Task: estimate the EAM (force field) result for tetragonal Fe2CoNi2 (space group I4mm, No. 107).
Answer: unit-cell volume 112.3 Å³, number of formula units Z 2 and volume per atom 11.23 Å³

Q: What does r²SCAN+rVV10 give for theta-manganese mononitride (space group I4/mmm, No. 139)?
A: The unit-cell volume (Z = 2) is 36.37 Å³ and the volume per atom is 9.092 Å³.

Task: estimate the r2SCAN result for orthorhombic LaRu2Ga5 (space group Immm, No. 71).
Answer: unit-cell volume 292.5 Å³, number of atoms in the cell 16 and volume per atom 18.28 Å³

Task: estimate the PBE result for CsKMnH6 (space group F-43m).
Answer: unit-cell volume 654.1 Å³, number of atoms in the cell 36 and volume per atom 18.17 Å³

Q: What does rev-vdW-DF2 give for PbGe2Br3Cl3 (space group P3)?
A: The unit-cell volume is 259.0 Å³ and the number of formula units Z is 1.

Q: What does PET-OMat-S (machine-learned potential) give for tetragonal ZrCo2SiGe (space group I4mm, No. 107)?
A: The unit-cell volume (Z = 6) is 424.1 Å³.

Q: What does r2SCAN give for monoclinic ordered Mg0.75Zn0.25O (space group C2/m, No. 12)?
A: The unit-cell volume is 150.4 Å³ and the number of atoms in the cell is 16.

Q: What does r2SCAN give for Cs3BP2 (space group C2/c)?
A: The unit-cell volume is 895.4 Å³, the number of formula units Z is 4 and the volume per atom is 37.31 Å³.